First-principles data

1. cubic francium manganese fluoride FrMnF3 (space group Pm-3m, #221): r2SCAN+U cell volume V 84.25 Å³, number of formula units Z 1
2. tetragonal copper zinc gallium telluride CuZn2GaTe4 (space group I-42m, #121): optB88-vdW cell volume V (Z = 2) 460.1 Å³
3. tetragonal intermetallic NbMn2Ni9 (space group P4/mmm, #123): r²SCAN cell volume V (Z = 1) 138.2 Å³, volume per atom 11.52 Å³
4. AgInGa2 (space group C2/m): r²SCAN cell volume V 162.1 Å³, number of formula units Z 2
5. tetragonal intermetallic AuAg (space group P4/mmm, #123): EAM (force field) cell volume V (2 atoms) 33.50 Å³, volume per atom 16.75 Å³
6. Sr3Ca5 (space group R-3m): MACE-MPA-0 (machine-learned potential) cell volume V (hexagonal axes) 1130 Å³, number of atoms in the cell 24
7. tetragonal intermetallic MnFePd2 (space group I-4m2, #119): PET-OMat-S (machine-learned potential) cell volume V (Z = 2) 115.4 Å³
8. cubic nickel silicide NiSi2 (space group Fm-3m, #225): PBE cell volume V 161.4 Å³, number of formula units Z 4
9. triclinic LiAgGa2Se3Te (space group P1, #1): vdW-DF-cx cell volume V (Z = 1) 207.8 Å³
10. Na6Fe4O9 (space group C2): r²SCAN cell volume V (38 atoms) 492.1 Å³
11. hexagonal tantalum hafnium vanadium nitride TaHfVN3 (space group P-6, #174): BEEF-vdW cell volume V 67.13 Å³, number of formula units Z 1
12. PtSe2 (space group Fd-3m): PBEsol cell volume V 1131 Å³, number of formula units Z 16